Computed values

Q: What does r2SCAN+rVV10 with HSE06 band edges give for Zr on the Y site in orthorhombic SrY2S4 [Cmcm, no. 63] (remark: further charges may be stable)?
A: The 0–0 transition energy for hole capture starting from charge state 0 is 1.86 eV, the lattice reorganization energy λ (h⁺ capture, initial q = 0) is 0.41 eV, the average phonon energy for hole capture in charge state 0 is 33 meV, the HR factor S, lower limit (h⁺ capture, charge state 0) is 12.5, the classical activation barrier to radiationless hole capture at a centre of charge 0 is 1.27 eV and the PL band maximum ħω_max for radiative capture of a VBM hole in charge state 0 is 1.45 eV.

Task: estimate the r2SCAN with HSE06 band edges result for interstitial O in cubic pyrochlore yttrium digermanate.
Answer: 0–0 transition energy for hole capture starting from charge state -1 2.76 eV, lattice reorganization energy λ (h⁺ capture, initial q = -1) 1.82 eV, average phonon energy for hole capture in charge state -1 42 meV, HR factor S, lower limit (h⁺ capture, charge state -1) 43.6, classical activation barrier to radiationless hole capture at a centre of charge -1 0.12 eV and PL band maximum ħω_max for radiative capture of a VBM hole in charge state -1 0.94 eV

Q: What does r2SCAN+rVV10 with HSE06 band edges give for Sn on the Bi site in monoclinic SrBi2O4 [C2/m, no. 12] (4i site at (0.42, 0, 0.73))?
A: The ZPL energy for electron capture by the 0 charge state is 1.87 eV, the relaxation energy E_rel (electron capture, initial charge 0) is 0.86 eV, the mean phonon energy ħω for electron capture at q = 0 is 44 meV, the lower bound to the Huang-Rhys S factor for electron capture at a centre in charge state 0 is 19.6, the classical electron capture barrier for charge state 0 is 0.29 eV and the vertical emission energy for radiative electron capture by the 0 state is 1.00 eV.

Q: What does r2SCAN with HSE06 band edges give for Ta on the Mg site in corundum-type Mg4Ta2O9 (crystallographic site 4d, x/a = 1/3, y/b = 2/3, z/c = 0.31)?
A: The 0–0 transition energy for hole capture starting from charge state +2 is 4.10 eV, the lattice reorganization energy λ (h⁺ capture, initial q = +2) is 1.24 eV, the average phonon energy for hole capture in charge state +2 is 68 meV, the HR factor S, lower limit (h⁺ capture, charge state +2) is 18.1, the classical activation barrier to radiationless hole capture at a centre of charge +2 is 1.65 eV and the PL band maximum ħω_max for radiative capture of a VBM hole in charge state +2 is 2.86 eV.

Task: estimate the r2SCAN with HSE06 band edges result for interstitial O in monoclinic SrGa2O4 (strontium gallate) [P2_1/c, no. 14].
Answer: 0–0 transition energy for hole capture starting from charge state -1 2.99 eV and lattice reorganization energy λ (h⁺ capture, initial q = -1) 2.28 eV

Q: What does r2SCAN+rVV10 with HSE06 band edges give for Br on the Se site in cubic K4GeSe4 [P-43n, no. 218] (24i site at (0.1, 0.35, 0.61))?
A: The 0–0 transition energy for hole capture starting from charge state 0 is 1.62 eV, the lattice reorganization energy λ (h⁺ capture, initial q = 0) is 0.86 eV, the average phonon energy for hole capture in charge state 0 is 19 meV, the HR factor S, lower limit (h⁺ capture, charge state 0) is 44.8, the classical activation barrier to radiationless hole capture at a centre of charge 0 is 0.17 eV and the PL band maximum ħω_max for radiative capture of a VBM hole in charge state 0 is 0.76 eV.

Task: estimate the r2SCAN+rVV10 with HSE06 band edges result for Cd vacancy in Cd2ZnSe3 [Imm2].
Answer: ZPL energy for electron capture by the -1 charge state 0.84 eV, relaxation energy E_rel (electron capture, initial charge -1) 0.50 eV, mean phonon energy ħω for electron capture at q = -1 14 meV, lower bound to the Huang-Rhys S factor for electron capture at a centre in charge state -1 36.0 and classical electron capture barrier for charge state -1 0.06 eV

Task: estimate the r2SCAN+rVV10 with HSE06 band edges result for Se on the Cl site in tetragonal AuCl (aurous chloride) [I4_1/amd, no. 141].
Answer: 0–0 transition energy for hole capture starting from charge state -1 1.12 eV, lattice reorganization energy λ (h⁺ capture, initial q = -1) 0.14 eV, average phonon energy for hole capture in charge state -1 17 meV and PL band maximum ħω_max for radiative capture of a VBM hole in charge state -1 0.98 eV

Q: What does r2SCAN with HSE06 band edges give for Mn on the Ge site in chalcopyrite BeGeN2?
A: The ZPL energy for electron capture by the +1 charge state is 2.44 eV, the relaxation energy E_rel (electron capture, initial charge +1) is 0.65 eV, the mean phonon energy ħω for electron capture at q = +1 is 92 meV, the lower bound to the Huang-Rhys S factor for electron capture at a centre in charge state +1 is 7.1 and the vertical emission energy for radiative electron capture by the +1 state is 1.79 eV.

Task: estimate the r2SCAN with HSE06 band edges result for Mn on the In site in rhombohedral In6MoO12 [R-3, no. 148] (remark: further charges may be stable).
Answer: 0–0 transition energy for hole capture starting from charge state 0 2.15 eV, lattice reorganization energy λ (h⁺ capture, initial q = 0) 1.11 eV, average phonon energy for hole capture in charge state 0 50 meV, HR factor S, lower limit (h⁺ capture, charge state 0) 22.3, classical activation barrier to radiationless hole capture at a centre of charge 0 0.25 eV and PL band maximum ħω_max for radiative capture of a VBM hole in charge state 0 1.04 eV

Task: estimate the r2SCAN with HSE06 band edges result for an O vacancy in monoclinic Zr3O3N2 [Cm, no. 8] (Wyckoff position 2a (0.9, 0, 0.55)) (remark: further charges may be stable).
Answer: 0–0 transition energy for hole capture starting from charge state +1 2.19 eV

Q: What does r2SCAN with HSE06 band edges give for C on Mg's site in MgO [Fm-3m] (remark: further charges may be stable)?
A: The ZPL energy for electron capture by the +2 charge state is 3.69 eV, the relaxation energy E_rel (electron capture, initial charge +2) is 2.16 eV and the emission bandwidth at 300 K for electron capture by a center of charge +2 is 1.06 eV.

Task: estimate the r2SCAN with HSE06 band edges result for a P vacancy in cubic ordered GaAs0.25P0.75 [P-43m, no. 215].
Answer: ZPL energy for electron capture by the +1 charge state 1.00 eV, relaxation energy E_rel (electron capture, initial charge +1) 0.40 eV, mean phonon energy ħω for electron capture at q = +1 15 meV, lower bound to the Huang-Rhys S factor for electron capture at a centre in charge state +1 26.8, classical electron capture barrier for charge state +1 0.22 eV and vertical emission energy for radiative electron capture by the +1 state 0.60 eV

Q: What does r2SCAN with HSE06 band edges give for Zr on the Sc site in scheelite-type scandium orthovanadate (remark: further charges may be stable)?
A: The 0–0 transition energy for hole capture starting from charge state 0 is 3.23 eV, the lattice reorganization energy λ (h⁺ capture, initial q = 0) is 0.72 eV, the average phonon energy for hole capture in charge state 0 is 84 meV, the HR factor S, lower limit (h⁺ capture, charge state 0) is 8.6, the classical activation barrier to radiationless hole capture at a centre of charge 0 is 2.18 eV and the PL band maximum ħω_max for radiative capture of a VBM hole in charge state 0 is 2.51 eV.

Task: estimate the r2SCAN with HSE06 band edges result for Al on Ti's site in Sr6TiO8 [Fm-3m] (remark: further charges may be stable).
Answer: ZPL energy for electron capture by the 0 charge state 3.41 eV, relaxation energy E_rel (electron capture, initial charge 0) 1.21 eV, mean phonon energy ħω for electron capture at q = 0 50 meV, lower bound to the Huang-Rhys S factor for electron capture at a centre in charge state 0 24.0, classical electron capture barrier for charge state 0 1.01 eV and vertical emission energy for radiative electron capture by the 0 state 2.21 eV

Task: estimate the r2SCAN with HSE06 band edges result for Al on Si's site in K2Si2O5 [Cc] (site 4a at 0.1 0.27 0.22).
Answer: ZPL energy for electron capture by the 0 charge state 4.23 eV, relaxation energy E_rel (electron capture, initial charge 0) 1.40 eV, mean phonon energy ħω for electron capture at q = 0 65 meV, classical electron capture barrier for charge state 0 1.43 eV, vertical emission energy for radiative electron capture by the 0 state 2.83 eV and emission bandwidth at 300 K for electron capture by a center of charge 0 0.77 eV

Q: What does r2SCAN with HSE06 band edges give for N on O's site in KNa2BO3 [Pmmn] (site 4f at 0.54 0.25 0.66)?
A: The 0–0 transition energy for hole capture starting from charge state -1 is 3.16 eV, the lattice reorganization energy λ (h⁺ capture, initial q = -1) is 1.04 eV, the average phonon energy for hole capture in charge state -1 is 89 meV, the HR factor S, lower limit (h⁺ capture, charge state -1) is 11.7, the classical activation barrier to radiationless hole capture at a centre of charge -1 is 1.08 eV and the PL band maximum ħω_max for radiative capture of a VBM hole in charge state -1 is 2.12 eV.

Q: What does r2SCAN with HSE06 band edges give for Mg on Cu's site in CuMgVO4 [Cmcm] (remark: further charges may be stable)?
A: The 0–0 transition energy for hole capture starting from charge state 0 is 1.73 eV, the lattice reorganization energy λ (h⁺ capture, initial q = 0) is 0.66 eV, the average phonon energy for hole capture in charge state 0 is 63 meV, the HR factor S, lower limit (h⁺ capture, charge state 0) is 10.5, the classical activation barrier to radiationless hole capture at a centre of charge 0 is 0.43 eV and the PL band maximum ħω_max for radiative capture of a VBM hole in charge state 0 is 1.07 eV.

Task: estimate the r2SCAN with HSE06 band edges result for Mg on the Ba site in cubic double perovskite barium magnesium tungstate.
Answer: ZPL energy for electron capture by the +1 charge state 3.66 eV, relaxation energy E_rel (electron capture, initial charge +1) 1.17 eV, vertical emission energy for radiative electron capture by the +1 state 2.49 eV and emission bandwidth at 300 K for electron capture by a center of charge +1 0.66 eV

Q: What does DD-RSH-CAM give for Hf on the Y site in YAG (yttrium aluminium garnet) (remark: further charges may be stable)?
A: The 0–0 transition energy for hole capture starting from charge state 0 is 6.68 eV, the lattice reorganization energy λ (h⁺ capture, initial q = 0) is 1.09 eV, the average phonon energy for hole capture in charge state 0 is 75 meV, the classical activation barrier to radiationless hole capture at a centre of charge 0 is 7.18 eV and the PL band maximum ħω_max for radiative capture of a VBM hole in charge state 0 is 5.59 eV.

Task: estimate the r2SCAN+rVV10 with HSE06 band edges result for an interstitial H atom in molybdic anhydride-II (remark: further charges may be stable).
Answer: 0–0 transition energy for hole capture starting from charge state 0 2.30 eV, lattice reorganization energy λ (h⁺ capture, initial q = 0) 0.48 eV, PL band maximum ħω_max for radiative capture of a VBM hole in charge state 0 1.82 eV and PL FWHM (300 K, hole capture, initial charge 0) 0.49 eV

Q: What does r2SCAN with HSE06 band edges give for Cl on the O site in monoclinic GeAs2O4 [P2_1/c, no. 14] (crystallographic site 4e, x/a = 0.46, y/b = 0.11, z/c = 0.75) (remark: further charges may be stable)?
A: The 0–0 transition energy for hole capture starting from charge state -1 is 2.03 eV and the classical activation barrier to radiationless hole capture at a centre of charge -1 is 0.03 eV.

Task: estimate the r2SCAN with HSE06 band edges result for Ge vacancy in Ag2HgGeS4 [I-42m] (remark: further charges may be stable).
Answer: 0–0 transition energy for hole capture starting from charge state -1 1.07 eV, lattice reorganization energy λ (h⁺ capture, initial q = -1) 0.37 eV, PL band maximum ħω_max for radiative capture of a VBM hole in charge state -1 0.70 eV and PL FWHM (300 K, hole capture, initial charge -1) 0.33 eV

Task: estimate the r2SCAN with HSE06 band edges result for Cl on the O site in monoclinic SrNb2O6 (strontium metaniobate) [P2_1/c, no. 14] (crystallographic site 4e, x/a = 0.25, y/b = 0.14, z/c = 0.37) (remark: further charges may be stable).
Answer: 0–0 transition energy for hole capture starting from charge state 0 4.09 eV, lattice reorganization energy λ (h⁺ capture, initial q = 0) 0.54 eV, average phonon energy for hole capture in charge state 0 79 meV, HR factor S, lower limit (h⁺ capture, charge state 0) 6.8, classical activation barrier to radiationless hole capture at a centre of charge 0 5.86 eV and PL band maximum ħω_max for radiative capture of a VBM hole in charge state 0 3.55 eV

Task: estimate the r2SCAN with HSE06 band edges result for a F vacancy in orthorhombic Sc(TeO3)F [Pnna, no. 52] (remark: further charges may be stable).
Answer: 0–0 transition energy for hole capture starting from charge state -1 2.95 eV, lattice reorganization energy λ (h⁺ capture, initial q = -1) 1.60 eV, average phonon energy for hole capture in charge state -1 43 meV, classical activation barrier to radiationless hole capture at a centre of charge -1 0.29 eV, PL band maximum ħω_max for radiative capture of a VBM hole in charge state -1 1.36 eV and PL FWHM (300 K, hole capture, initial charge -1) 0.75 eV

Q: What does HSE06 give for an interstitial H atom in alpha-divanadium pentoxide?
A: The 0–0 transition energy for hole capture starting from charge state 0 is 2.39 eV, the lattice reorganization energy λ (h⁺ capture, initial q = 0) is 0.89 eV, the average phonon energy for hole capture in charge state 0 is 88 meV, the HR factor S, lower limit (h⁺ capture, charge state 0) is 10.1, the classical activation barrier to radiationless hole capture at a centre of charge 0 is 0.63 eV and the PL band maximum ħω_max for radiative capture of a VBM hole in charge state 0 is 1.50 eV.

Q: What does r2SCAN+rVV10 with HSE06 band edges give for a Tm vacancy in tetragonal TmOI (thulium oxide iodide) [P4/nmm, no. 129] (remark: further charges may be stable)?
A: The ZPL energy for electron capture by the -2 charge state is 3.04 eV.

Q: What does r2SCAN with HSE06 band edges give for P on the C site in monoclinic Ho2Si4CN6 [P2_1/c, no. 14] (remark: further charges may be stable)?
A: The 0–0 transition energy for hole capture starting from charge state 0 is 3.80 eV, the lattice reorganization energy λ (h⁺ capture, initial q = 0) is 0.65 eV, the average phonon energy for hole capture in charge state 0 is 61 meV, the HR factor S, lower limit (h⁺ capture, charge state 0) is 10.6, the classical activation barrier to radiationless hole capture at a centre of charge 0 is 3.82 eV and the PL band maximum ħω_max for radiative capture of a VBM hole in charge state 0 is 3.15 eV.

Q: What does r2SCAN with HSE06 band edges give for Nb on the Mo site in orthorhombic lutetium molybdate (8d: 0.14, 0.39, 0.38)?
A: The ZPL energy for electron capture by the 0 charge state is 3.46 eV, the relaxation energy E_rel (electron capture, initial charge 0) is 1.03 eV, the mean phonon energy ħω for electron capture at q = 0 is 62 meV, the lower bound to the Huang-Rhys S factor for electron capture at a centre in charge state 0 is 16.7, the classical electron capture barrier for charge state 0 is 1.42 eV and the vertical emission energy for radiative electron capture by the 0 state is 2.42 eV.

Q: What does r2SCAN with HSE06 band edges give for Mg on the Tb site in M-terbium orthotantalate (remark: further charges may be stable)?
A: The ZPL energy for electron capture by the 0 charge state is 4.81 eV, the relaxation energy E_rel (electron capture, initial charge 0) is 1.32 eV, the mean phonon energy ħω for electron capture at q = 0 is 44 meV, the lower bound to the Huang-Rhys S factor for electron capture at a centre in charge state 0 is 29.8, the classical electron capture barrier for charge state 0 is 2.30 eV and the vertical emission energy for radiative electron capture by the 0 state is 3.49 eV.

Q: What does r2SCAN with HSE06 band edges give for F on the O site in monoclinic NaNO [P2_1/c, no. 14] (crystallographic site 4e, x/a = 0.03, y/b = 0.15, z/c = 0.86)?
A: The 0–0 transition energy for hole capture starting from charge state -1 is 2.50 eV, the lattice reorganization energy λ (h⁺ capture, initial q = -1) is 1.45 eV and the classical activation barrier to radiationless hole capture at a centre of charge -1 is 0.19 eV.

Task: estimate the r2SCAN with HSE06 band edges result for Mg on the Ga site in tetragonal Sr2GaSbO6 [I4/m, no. 87] (remark: further charges may be stable).
Answer: ZPL energy for electron capture by the 0 charge state 2.54 eV, relaxation energy E_rel (electron capture, initial charge 0) 0.86 eV, mean phonon energy ħω for electron capture at q = 0 55 meV, lower bound to the Huang-Rhys S factor for electron capture at a centre in charge state 0 15.7, classical electron capture barrier for charge state 0 0.83 eV and vertical emission energy for radiative electron capture by the 0 state 1.69 eV